compound  space group  functional  Ga-site bond length averaged over the 6 nearest neighbours [Å]
ordered Ga2S0.5Te2.5  C2/m, no. 12  DFT (PBEsol)  2.771